Within r²SCAN, Ca3TaN3 (Cmcm) is found to have a vibrational free energy F$_{vib}$ at T = 50 K of 55 meV atom⁻¹, a vibrational free energy F$_{vib}$ at T = 100 K of 53 meV atom⁻¹, a vibrational free energy F$_{vib}$ at T = 200 K of 41 meV atom⁻¹, a vibrational free energy F$_{vib}$ at T = 298 K of 21 meV atom⁻¹, a vibrational free energy F$_{vib}$ at T = 600 K of -79 meV atom⁻¹ and a vibrational free energy F$_{vib}$ at T = 1000 K of -268 meV atom⁻¹.
Cu$_{2}$BeGeTe$_{4}$ (I$\bar{4}$) was studied in r2SCAN+rVV10, where its vibrational free energy F$_{vib}$ at T = 50 K equals 30 meV atom⁻¹, its vibrational free energy F$_{vib}$ at T = 100 K equals 25 meV atom⁻¹, its vibrational free energy F$_{vib}$ at T = 200 K equals 3 meV atom⁻¹, its vibrational free energy F$_{vib}$ at T = 298 K equals -30 meV atom⁻¹, its vibrational free energy F$_{vib}$ at T = 600 K equals -173 meV atom⁻¹ and its vibrational free energy F$_{vib}$ at T = 1000 K equals -421 meV atom⁻¹.
Within r²SCAN, GdAg2In (Fm-3m) is found to have a vibrational free energy F$_{vib}$ at T = 50 K of 15 meV atom⁻¹, a vibrational free energy F$_{vib}$ at T = 100 K of 7 meV atom⁻¹, a vibrational free energy F$_{vib}$ at T = 200 K of -26 meV atom⁻¹, a vibrational free energy F$_{vib}$ at T = 298 K of -70 meV atom⁻¹, a vibrational free energy F$_{vib}$ at T = 600 K of -250 meV atom⁻¹ and a vibrational free energy F$_{vib}$ at T = 1000 K of -549 meV atom⁻¹.
CaHf(AsO4)2 (I-4m2) was studied in r²SCAN, where its vibrational free energy F$_{vib}$ at T = 50 K equals 75 meV atom⁻¹, its vibrational free energy F$_{vib}$ at T = 100 K equals 74 meV atom⁻¹, its vibrational free energy F$_{vib}$ at T = 200 K equals 65 meV atom⁻¹, its vibrational free energy F$_{vib}$ at T = 298 K equals 50 meV atom⁻¹, its vibrational free energy F$_{vib}$ at T = 600 K equals -31 meV atom⁻¹ and its vibrational free energy F$_{vib}$ at T = 1000 K equals -193 meV atom⁻¹.
Within r2SCAN+rVV10, Ba2MnScTe5 (Cmc21) is found to have a vibrational free energy F$_{vib}$ at T = 50 K of 18 meV atom⁻¹, a vibrational free energy F$_{vib}$ at T = 100 K of 9 meV atom⁻¹, a vibrational free energy F$_{vib}$ at T = 200 K of -21 meV atom⁻¹, a vibrational free energy F$_{vib}$ at T = 298 K of -64 meV atom⁻¹, a vibrational free energy F$_{vib}$ at T = 600 K of -238 meV atom⁻¹ and a vibrational free energy F$_{vib}$ at T = 1000 K of -530 meV atom⁻¹.
Within r²SCAN, Sn$_{3}$PS$_{4}$F$_{3}$ (R3) is found to have a vibrational free energy F$_{vib}$ at T = 50 K of 38 meV atom⁻¹, a vibrational free energy F$_{vib}$ at T = 100 K of 33 meV atom⁻¹, a vibrational free energy F$_{vib}$ at T = 200 K of 12 meV atom⁻¹, a vibrational free energy F$_{vib}$ at T = 298 K of -19 meV atom⁻¹, a vibrational free energy F$_{vib}$ at T = 600 K of -154 meV atom⁻¹ and a vibrational free energy F$_{vib}$ at T = 1000 K of -392 meV atom⁻¹.
Within r2SCAN+U, ilmenite-type sodium manganese trichloride is found to have a vibrational free energy F$_{vib}$ at T = 50 K of 28 meV atom⁻¹, a vibrational free energy F$_{vib}$ at T = 100 K of 24 meV atom⁻¹, a vibrational free energy F$_{vib}$ at T = 200 K of 3 meV atom⁻¹, a vibrational free energy F$_{vib}$ at T = 298 K of -29 meV atom⁻¹, a vibrational free energy F$_{vib}$ at T = 600 K of -170 meV atom⁻¹ and a vibrational free energy F$_{vib}$ at T = 1000 K of -416 meV atom⁻¹.
Within r²SCAN, RhSbO$_{4}$ (P2$_{1}$/c) is found to have a vibrational free energy F$_{vib}$ at T = 50 K of 76 meV atom⁻¹, a vibrational free energy F$_{vib}$ at T = 100 K of 75 meV atom⁻¹, a vibrational free energy F$_{vib}$ at T = 200 K of 68 meV atom⁻¹, a vibrational free energy F$_{vib}$ at T = 298 K of 55 meV atom⁻¹, a vibrational free energy F$_{vib}$ at T = 600 K of -21 meV atom⁻¹ and a vibrational free energy F$_{vib}$ at T = 1000 K of -175 meV atom⁻¹.
Hg$_{3}$AsS$_{4}$Br (P6$_{3}$mc) was studied in r²SCAN, where its vibrational free energy F$_{vib}$ at T = 50 K equals 26 meV atom⁻¹, its vibrational free energy F$_{vib}$ at T = 100 K equals 19 meV atom⁻¹, its vibrational free energy F$_{vib}$ at T = 200 K equals -9 meV atom⁻¹, its vibrational free energy F$_{vib}$ at T = 298 K equals -48 meV atom⁻¹, its vibrational free energy F$_{vib}$ at T = 600 K equals -209 meV atom⁻¹ and its vibrational free energy F$_{vib}$ at T = 1000 K equals -481 meV atom⁻¹.
Within r2SCAN+U, KNiAl$_{2}$(PO$_{4}$)$_{3}$·2H$_{2}$O (C2/c) is found to have a vibrational free energy F$_{vib}$ at T = 50 K of 128 meV atom⁻¹, a vibrational free energy F$_{vib}$ at T = 100 K of 127 meV atom⁻¹, a vibrational free energy F$_{vib}$ at T = 200 K of 120 meV atom⁻¹, a vibrational free energy F$_{vib}$ at T = 298 K of 108 meV atom⁻¹, a vibrational free energy F$_{vib}$ at T = 600 K of 42 meV atom⁻¹ and a vibrational free energy F$_{vib}$ at T = 1000 K of -93 meV atom⁻¹.
Within r2SCAN+U, NiV(PO$_{4}$)$_{2}$ (P2$_{1}$/m) is found to have a vibrational free energy F$_{vib}$ at T = 50 K of 93 meV atom⁻¹, a vibrational free energy F$_{vib}$ at T = 100 K of 92 meV atom⁻¹, a vibrational free energy F$_{vib}$ at T = 200 K of 86 meV atom⁻¹, a vibrational free energy F$_{vib}$ at T = 298 K of 74 meV atom⁻¹ and a vibrational free energy F$_{vib}$ at T = 1000 K of -135 meV atom⁻¹.
La$_{2}$ZnRhO$_{6}$ (P2$_{1}$/c) was studied in r²SCAN, where its vibrational free energy F$_{vib}$ at T = 50 K equals 55 meV atom⁻¹, its vibrational free energy F$_{vib}$ at T = 100 K equals 53 meV atom⁻¹, its vibrational free energy F$_{vib}$ at T = 200 K equals 41 meV atom⁻¹, its vibrational free energy F$_{vib}$ at T = 298 K equals 21 meV atom⁻¹, its vibrational free energy F$_{vib}$ at T = 600 K equals -77 meV atom⁻¹ and its vibrational free energy F$_{vib}$ at T = 1000 K equals -266 meV atom⁻¹.
Within r²SCAN, rubidium peroxide (Immm) is found to have a vibrational free energy F$_{vib}$ at T = 50 K of 37 meV atom⁻¹, a vibrational free energy F$_{vib}$ at T = 100 K of 32 meV atom⁻¹, a vibrational free energy F$_{vib}$ at T = 200 K of 11 meV atom⁻¹, a vibrational free energy F$_{vib}$ at T = 298 K of -21 meV atom⁻¹, a vibrational free energy F$_{vib}$ at T = 600 K of -159 meV atom⁻¹ and a vibrational free energy F$_{vib}$ at T = 1000 K of -400 meV atom⁻¹.
Ca$_{2}$MnAs$_{2}$ (Ibam) was studied in r²SCAN, where its vibrational free energy F$_{vib}$ at T = 50 K equals 29 meV atom⁻¹, its vibrational free energy F$_{vib}$ at T = 100 K equals 25 meV atom⁻¹, its vibrational free energy F$_{vib}$ at T = 200 K equals 5 meV atom⁻¹, its vibrational free energy F$_{vib}$ at T = 298 K equals -25 meV atom⁻¹, its vibrational free energy F$_{vib}$ at T = 600 K equals -162 meV atom⁻¹ and its vibrational free energy F$_{vib}$ at T = 1000 K equals -404 meV atom⁻¹.
Within r2SCAN+rVV10, ordered Ba$_{0.25}$Ca$_{0.75}$Se (P6$_{3}$/mmc) is found to have a vibrational free energy F$_{vib}$ at T = 50 K of 25 meV atom⁻¹, a vibrational free energy F$_{vib}$ at T = 100 K of 21 meV atom⁻¹, a vibrational free energy F$_{vib}$ at T = 200 K of -1 meV atom⁻¹, a vibrational free energy F$_{vib}$ at T = 298 K of -34 meV atom⁻¹, a vibrational free energy F$_{vib}$ at T = 600 K of -179 meV atom⁻¹ and a vibrational free energy F$_{vib}$ at T = 1000 K of -432 meV atom⁻¹.
Within r²SCAN, Heusler Ru2MnGa (Fm-3m) is found to have a vibrational free energy F$_{vib}$ at T = 50 K of 37 meV atom⁻¹, a vibrational free energy F$_{vib}$ at T = 100 K of 35 meV atom⁻¹, a vibrational free energy F$_{vib}$ at T = 200 K of 20 meV atom⁻¹, a vibrational free energy F$_{vib}$ at T = 298 K of -4 meV atom⁻¹, a vibrational free energy F$_{vib}$ at T = 600 K of -122 meV atom⁻¹ and a vibrational free energy F$_{vib}$ at T = 1000 K of -337 meV atom⁻¹.
Within r2SCAN+rVV10, SrCaMgSbAs (Cmc2$_{1}$) is found to have a vibrational free energy F$_{vib}$ at T = 50 K of 27 meV atom⁻¹, a vibrational free energy F$_{vib}$ at T = 100 K of 22 meV atom⁻¹, a vibrational free energy F$_{vib}$ at T = 200 K of 0.0 meV atom⁻¹, a vibrational free energy F$_{vib}$ at T = 298 K of -32 meV atom⁻¹, a vibrational free energy F$_{vib}$ at T = 600 K of -177 meV atom⁻¹ and a vibrational free energy F$_{vib}$ at T = 1000 K of -428 meV atom⁻¹.
Within r2SCAN+rVV10, InSbTe2 (R3m) is found to have a vibrational free energy F$_{vib}$ at T = 50 K of 12 meV atom⁻¹, a vibrational free energy F$_{vib}$ at T = 100 K of 1 meV atom⁻¹, a vibrational free energy F$_{vib}$ at T = 200 K of -35 meV atom⁻¹, a vibrational free energy F$_{vib}$ at T = 298 K of -84 meV atom⁻¹, a vibrational free energy F$_{vib}$ at T = 600 K of -277 meV atom⁻¹ and a vibrational free energy F$_{vib}$ at T = 1000 K of -595 meV atom⁻¹.
Within r2SCAN+rVV10, ordered Mg$_{0.5}$Cd$_{0.25}$Zn$_{0.25}$Se (I$\bar{4}$2m) is found to have a vibrational free energy F$_{vib}$ at T = 50 K of 30 meV atom⁻¹, a vibrational free energy F$_{vib}$ at T = 100 K of 25 meV atom⁻¹, a vibrational free energy F$_{vib}$ at T = 200 K of 4 meV atom⁻¹, a vibrational free energy F$_{vib}$ at T = 298 K of -28 meV atom⁻¹, a vibrational free energy F$_{vib}$ at T = 600 K of -170 meV atom⁻¹ and a vibrational free energy F$_{vib}$ at T = 1000 K of -416 meV atom⁻¹.
Cu$_{2}$CoF$_{6}$ (Cc) was studied in r2SCAN+U, where its vibrational free energy F$_{vib}$ at T = 50 K equals 49 meV atom⁻¹, its vibrational free energy F$_{vib}$ at T = 100 K equals 47 meV atom⁻¹, its vibrational free energy F$_{vib}$ at T = 200 K equals 34 meV atom⁻¹, its vibrational free energy F$_{vib}$ at T = 298 K equals 12 meV atom⁻¹, its vibrational free energy F$_{vib}$ at T = 600 K equals -95 meV atom⁻¹ and its vibrational free energy F$_{vib}$ at T = 1000 K equals -295 meV atom⁻¹.
Within r²SCAN, B3 magnesium sulfide is found to have a vibrational free energy F$_{vib}$ at T = 50 K of 46 meV atom⁻¹, a vibrational free energy F$_{vib}$ at T = 100 K of 44 meV atom⁻¹, a vibrational free energy F$_{vib}$ at T = 200 K of 32 meV atom⁻¹, a vibrational free energy F$_{vib}$ at T = 298 K of 10 meV atom⁻¹, a vibrational free energy F$_{vib}$ at T = 600 K of -96 meV atom⁻¹ and a vibrational free energy F$_{vib}$ at T = 1000 K of -294 meV atom⁻¹.
Within r²SCAN, NaY(PO$_{4}$)F (C2/m) is found to have a vibrational free energy F$_{vib}$ at T = 50 K of 76 meV atom⁻¹, a vibrational free energy F$_{vib}$ at T = 100 K of 74 meV atom⁻¹, a vibrational free energy F$_{vib}$ at T = 200 K of 65 meV atom⁻¹, a vibrational free energy F$_{vib}$ at T = 298 K of 48 meV atom⁻¹, a vibrational free energy F$_{vib}$ at T = 600 K of -39 meV atom⁻¹ and a vibrational free energy F$_{vib}$ at T = 1000 K of -207 meV atom⁻¹.
KAu(IO$_{3}$)$_{4}$ (P1) was studied in r²SCAN, where its vibrational free energy F$_{vib}$ at T = 50 K equals 61 meV atom⁻¹, its vibrational free energy F$_{vib}$ at T = 100 K equals 58 meV atom⁻¹, its vibrational free energy F$_{vib}$ at T = 200 K equals 44 meV atom⁻¹, its vibrational free energy F$_{vib}$ at T = 298 K equals 21 meV atom⁻¹, its vibrational free energy F$_{vib}$ at T = 600 K equals -84 meV atom⁻¹ and its vibrational free energy F$_{vib}$ at T = 1000 K equals -279 meV atom⁻¹.
24R-silicon carbide (R3m) was studied in r²SCAN, where its vibrational free energy F$_{vib}$ at T = 50 K equals 112 meV atom⁻¹, its vibrational free energy F$_{vib}$ at T = 100 K equals 112 meV atom⁻¹, its vibrational free energy F$_{vib}$ at T = 200 K equals 110 meV atom⁻¹, its vibrational free energy F$_{vib}$ at T = 298 K equals 104 meV atom⁻¹, its vibrational free energy F$_{vib}$ at T = 600 K equals 58 meV atom⁻¹ and its vibrational free energy F$_{vib}$ at T = 1000 K equals -51 meV atom⁻¹.
Sr$_{4}$Ru$_{4}$O$_{11}$ (P1) was studied in r²SCAN, where its vibrational free energy F$_{vib}$ at T = 50 K equals 54 meV atom⁻¹, its vibrational free energy F$_{vib}$ at T = 100 K equals 52 meV atom⁻¹, its vibrational free energy F$_{vib}$ at T = 200 K equals 40 meV atom⁻¹, its vibrational free energy F$_{vib}$ at T = 298 K equals 20 meV atom⁻¹, its vibrational free energy F$_{vib}$ at T = 600 K equals -80 meV atom⁻¹ and its vibrational free energy F$_{vib}$ at T = 1000 K equals -271 meV atom⁻¹.
Within r²SCAN, BaPd(SO4)2 (C2/m) is found to have a vibrational free energy F$_{vib}$ at T = 50 K of 87 meV atom⁻¹, a vibrational free energy F$_{vib}$ at T = 100 K of 85 meV atom⁻¹, a vibrational free energy F$_{vib}$ at T = 200 K of 73 meV atom⁻¹, a vibrational free energy F$_{vib}$ at T = 298 K of 55 meV atom⁻¹, a vibrational free energy F$_{vib}$ at T = 600 K of -34 meV atom⁻¹ and a vibrational free energy F$_{vib}$ at T = 1000 K of -202 meV atom⁻¹.
Within r2SCAN+rVV10, ordered Cs$_{0.5}$Li$_{0.5}$Cl (C2/c) is found to have a vibrational free energy F$_{vib}$ at T = 50 K of 30 meV atom⁻¹, a vibrational free energy F$_{vib}$ at T = 100 K of 23 meV atom⁻¹, a vibrational free energy F$_{vib}$ at T = 200 K of -2 meV atom⁻¹, a vibrational free energy F$_{vib}$ at T = 298 K of -37 meV atom⁻¹, a vibrational free energy F$_{vib}$ at T = 600 K of -189 meV atom⁻¹ and a vibrational free energy F$_{vib}$ at T = 1000 K of -448 meV atom⁻¹.
BaIr$_{2}$B$_{2}$ (I4/mmm) was studied in r²SCAN, where its vibrational free energy F$_{vib}$ at T = 50 K equals 52 meV atom⁻¹, its vibrational free energy F$_{vib}$ at T = 100 K equals 49 meV atom⁻¹, its vibrational free energy F$_{vib}$ at T = 200 K equals 33 meV atom⁻¹, its vibrational free energy F$_{vib}$ at T = 298 K equals 8 meV atom⁻¹, its vibrational free energy F$_{vib}$ at T = 600 K equals -105 meV atom⁻¹ and its vibrational free energy F$_{vib}$ at T = 1000 K equals -313 meV atom⁻¹.
Within r²SCAN, Na$_{2}$ZnPt$_{2}$O$_{6}$ (C2/m) is found to have a vibrational free energy F$_{vib}$ at T = 50 K of 64 meV atom⁻¹, a vibrational free energy F$_{vib}$ at T = 100 K of 63 meV atom⁻¹, a vibrational free energy F$_{vib}$ at T = 200 K of 53 meV atom⁻¹, a vibrational free energy F$_{vib}$ at T = 298 K of 37 meV atom⁻¹, a vibrational free energy F$_{vib}$ at T = 600 K of -51 meV atom⁻¹ and a vibrational free energy F$_{vib}$ at T = 1000 K of -222 meV atom⁻¹.
Within r²SCAN, BaPd(PO4)2 (R-3) is found to have a vibrational free energy F$_{vib}$ at T = 50 K of 87 meV atom⁻¹, a vibrational free energy F$_{vib}$ at T = 100 K of 86 meV atom⁻¹, a vibrational free energy F$_{vib}$ at T = 200 K of 77 meV atom⁻¹, a vibrational free energy F$_{vib}$ at T = 298 K of 62 meV atom⁻¹, a vibrational free energy F$_{vib}$ at T = 600 K of -15 meV atom⁻¹ and a vibrational free energy F$_{vib}$ at T = 1000 K of -170 meV atom⁻¹.
scandium(III) sulfide (P$\bar{3}$m1) was studied in r2SCAN+rVV10, where its vibrational free energy F$_{vib}$ at T = 50 K equals 43 meV atom⁻¹, its vibrational free energy F$_{vib}$ at T = 100 K equals 41 meV atom⁻¹, its vibrational free energy F$_{vib}$ at T = 200 K equals 28 meV atom⁻¹, its vibrational free energy F$_{vib}$ at T = 298 K equals 5 meV atom⁻¹, its vibrational free energy F$_{vib}$ at T = 600 K equals -105 meV atom⁻¹ and its vibrational free energy F$_{vib}$ at T = 1000 K equals -309 meV atom⁻¹.
MoN$_{2}$F$_{5}$ (Immm) was studied in r2SCAN+U+rVV10, where its vibrational free energy F$_{vib}$ at T = 50 K equals 62 meV atom⁻¹, its vibrational free energy F$_{vib}$ at T = 100 K equals 57 meV atom⁻¹, its vibrational free energy F$_{vib}$ at T = 200 K equals 38 meV atom⁻¹, its vibrational free energy F$_{vib}$ at T = 298 K equals 10 meV atom⁻¹, its vibrational free energy F$_{vib}$ at T = 600 K equals -115 meV atom⁻¹ and its vibrational free energy F$_{vib}$ at T = 1000 K equals -334 meV atom⁻¹.